Calculated properties

Cs2PtS2 (Immm) by r2SCAN+SOC -> harmonic average of the effective mass of holes over crystal directions 1.213 mₑ
K2CdU2Se6 (C2/m) by r2SCAN+rVV10 -> saturation magnetisation μ_0M_s 0.14 T, spin polarization of the density of states at the Fermi level 100 %
hexagonal yttria (P-3m1, no. 164), conduction electrons by HSE06 + spin-orbit coupling -> thermopower S with 1e+18 carriers/cm³ at 900 K -710 μV/K, thermopower S with 1e+19 carriers/cm³ at 900 K -513 μV/K, thermopower S with 1e+20 carriers/cm³ at 900 K -321 μV/K, thermopower S with 1e+21 carriers/cm³ at 900 K -171 μV/K
tetragonal HfPdAs (I4/mmm, no. 139) by DFT (r2SCAN) -> As 4p orbital occupancy per atom 3.7, occupied As 4p band centre relative to E<sub>F</sub> -4.77 eV
cubic Rb<sub>2</sub>GeVF<sub>6</sub> (Fm-3m, no. 225) by r2SCAN+U -> convex hull distance ΔE<sub>hull</sub> 171 meV/atom, density 4.25 g/cm³
tetragonal Y<sub>2</sub>Ni<sub>3</sub>AlSi<sub>4</sub> (P-4m2, no. 115) by DFT (r2SCAN) -> R at λ = 450 nm 46 %, R at λ = 550 nm 49 %, R at λ = 633 nm 46 %, R at λ = 650 nm 45 %
tetragonal Ga<sub>2</sub>S<sub>2</sub>Te (I4<sub>1</sub>md, no. 109), vanadium atom occupying a Ga lattice site, 1/12 substitution by DFT (PBEsol) -> net magnetic moment of the simulation cell (spin only) 2 μB, maximum local spin moment 1.643 μB
Fr2Ga2P2O (C2/m) by rVV10 -> calculated band gap 1.04 eV
GdTmAg2O4 (P-3m1) by DFT (r2SCAN) -> electron band mass 0.62 mₑ
Mg<sub>0.75</sub>Zn<sub>0.25</sub>WO<sub>4</sub> (P2/c, no. 13), random solid solution by hybrid DFT (HSE06) -> band gap from the valence band maximum to the conduction band edge near k = (0.26, 0.36, −0.25) 4.96 eV, energy gap to the conduction band edge at the Γ point 5.02 eV, band gap from the valence band maximum to the conduction band edge near k = (0.4, 0.29, 0.11) 5.04 eV, band gap from the valence band maximum to the conduction band edge near k = (0.24, 0.5, 0.39) 5.09 eV, band gap from the valence band maximum to the conduction band edge near k = (0.01, 0.17, 0.28) 5.15 eV
cubic Y<sub>12</sub>Pd<sub>6</sub>In (Im-3, no. 204) by DFT (r2SCAN) -> wavelength at the reflectance minimum 520 nm, minimum reflectance of the dip 51 %
tetragonal PtAsBr (P4<sub>2</sub>/mmc, no. 131) by r2SCAN+rVV10 -> 5d-projected local density of states at the Fermi level per eV per platinum atom 0.21, 4s-projected local density of states at the Fermi level per eV per arsenic atom 0.058, 4p-projected local density of states at the Fermi level per eV per arsenic atom 0.14, 4p-projected local density of states at the Fermi level per eV per bromine atom 0.083
TlF (Pbcm), holes by HSE06 + spin-orbit coupling -> thermopower S with 1e+18 carriers/cm³ at 600 K 813 μV/K, thermopower S with 1e+19 carriers/cm³ at 600 K 615 μV/K, thermopower S with 1e+20 carriers/cm³ at 600 K 417 μV/K, thermopower S with 1e+21 carriers/cm³ at 600 K 228 μV/K
monoclinic AuAsSe (Cm, no. 8) by r2SCAN+rVV10 -> average Bader charge of Au -0.09 e, average Bader charge of As 0.34 e, average Bader charge of Se -0.25 e
hexagonal ScMnGe (P-62m, no. 189) by DFT (r2SCAN) -> stabilisation energy of non-collinear magnetic order with respect to the lowest-energy collinear order 0.0 meV per magnetic atom, energy lowering due to spin noncollinearity with the structure frozen 0.0 meV per magnetic atom, stabilisation energy of non-coplanar magnetic order with respect to the lowest-energy planar or collinear order 0.0 meV per magnetic atom, energy gain of the lowest magnetic state found (collinear or noncollinear) over the trial's own order 0.0 meV per magnetic atom, net magnetic moment per magnetic atom with unconstrained spin directions 0.00 μB, magnetization allowing for noncollinear spins 0.00 T
tetragonal La<sub>3</sub>ZrPd<sub>12</sub> (P4/mmm, no. 123) by DFT (r2SCAN) -> R at λ = 450 nm 52 %, R at λ = 550 nm 56 %, R at λ = 633 nm 52 %, R at λ = 650 nm 51 %